rhombohedral GaAlTe$_{2}$ in R3m, temperature: 600, bands: hse06, carriers: electrons, doping: 19
functional: AMSET without the carriers' screening of phonons (r2SCAN's bands fitted to HSE06's, with spin-orbit coupling)
n-type carrier mobility at 600 K computed with AMSET: 137 cm² V⁻¹ s⁻¹
electron mobility μ$_{e}$ at 600 K along the second-highest-mobility axis (AMSET): 142 cm² V⁻¹ s⁻¹
POP share of the total electron scattering rate at 600 K (pure crystal): 87 %
polar optical phonon scattering rate of electrons in the pure crystal at 600 K: 39.3 per ps
electron mobility at n = 10¹⁹ cm⁻³ and 600 K (AMSET): 92 cm² V⁻¹ s⁻¹
electrical conductivity at an electron concentration of 10¹⁹ cm⁻³ and 600 K (AMSET): 147 S/cm

AgCuCdSiSe4 in I-4
functional: AMSET without the carriers' screening of phonons (r2SCAN's bands fitted to HSE06's, with spin-orbit coupling)
n-type carrier mobility at 600 K computed with AMSET: 173 cm² V⁻¹ s⁻¹
AMSET power factor at 600 K and optimal electron doping: 5.2 μW/(cm K²)
Seebeck coefficient calculated with AMSET at 600 K and an electron concentration of 10¹⁹ cm⁻³: -159 μV/K
peak n-type ZT at 600 K with an assumed lattice thermal conductivity: 0.26
electron mobility μ$_{e}$ at 600 K along the second-highest-mobility axis (AMSET): 174 cm² V⁻¹ s⁻¹
polar optical phonon scattering rate of electrons in the pure crystal at 600 K: 60.4 per ps